crystal  symmetry  functional  mean atomic volume [Å³ per atom]
tetragonal Al₂SnS  I4̄2d  SevenNet-0 (machine-learned potential)  23.9